{"formula": "Sm₃Pd₃Bi₄", "sg": "I4̄3d, no. 220", "xc": "r2SCAN", "remark": "4f moments left out", "total magnetization per formula unit [Bohr magnetons]": 0.00}
{"formula": "Hg₂ZnGeTe₄", "sg": "I4̄2m, no. 121", "xc": "r2SCAN+rVV10", "total magnetization per formula unit [Bohr magnetons]": 0.00}
{"formula": "Cs2NiO2", "sg": "I4/mmm", "xc": "PBEsol+SOC", "remark": "other calculations of this phase find no net moment", "total magnetization per formula unit [Bohr magnetons]": 2.00}
{"formula": "Cu₂ZnMn(AsO₄)₂", "sg": "C2/m, no. 12", "xc": "r2SCAN+U", "total magnetization per formula unit [Bohr magnetons]": 0.00}